DFT results

Eu7H12Br2 [P-6, #174] by r2SCAN => electron mass (in the ab plane) 4.3 m_e, electron mass (along c) 1.0 m_e
MnCd3Cl8 [R-3m, #166] by r²SCAN+U+rVV10 => electron mass (in the ab plane) 0.39 m_e, electron mass (along c) 0.47 m_e
CuCaBaF6 [Imma, #74] by r2SCAN => electron mass (along c) 48 m_e
NpU3Na3N8 [R-3m, #166] by r2SCAN => electron mass (in the ab plane) 5.2 m_e
CsK2Ho(PO4)2 [P-3m1] by r2SCAN => electron mass (in the ab plane) 0.48 m_e, electron mass (along c) 0.47 m_e
Ba(O2)2 [C2] by r2SCAN => electron mass (along b) 10 m_e, electron mass (at 7° from c) 26 m_e
AlFeCoSe4 [P4122, #91] by r2SCAN => electron mass (in the ab plane) 1.8 m_e, electron mass (along c) 5.2 m_e
NaKRbH3 [P21/m, #11] by r2SCAN => electron mass (at 23° from a) 0.45 m_e, electron mass (along b) 0.72 m_e, electron mass (at 4° from [101]) 0.76 m_e
AlBiO3 [R-3c, #167] by r2SCAN => electron mass (in the ab plane) 0.57 m_e, electron mass (along c) 0.32 m_e
PdAg2F4 [I4/mmm, #139] by r2SCAN => electron mass (in the ab plane) 0.75 m_e, electron mass (along c) 1.1 m_e
HoPtF7 [P21/c] by r2SCAN => electron mass (at 13° from the normal to the ab plane) 2.8 m_e, electron mass (at 13° from a) 8.4 m_e, electron mass (along b) 10 m_e
FeCu3BiY2Sr3O12 [Amm2, #38] by r²SCAN+U => electron mass (along a) 0.71 m_e, electron mass (along b) 0.71 m_e
CdK2SiO4 [Pca21, #29] by r2SCAN => electron mass (along a) 0.48 m_e, electron mass (along c) 0.48 m_e, electron mass (along b) 0.49 m_e
W6LiCCl18 [P1, #1] by r²SCAN+U => electron mass (at 8° from [101]) 15 m_e, electron mass (at 12° from [110]) 26 m_e, electron mass (at 17° from [1−10]) 42 m_e
CdPbCaCl6 [P-31c, #163] by r²SCAN+rVV10 => electron mass (in the ab plane) 0.96 m_e, electron mass (along c) 0.74 m_e
Rb2KUBr6 [C2/m] by r²SCAN+U => electron mass (at 10° from a) 0.54 m_e, electron mass (across that direction) 0.76 m_e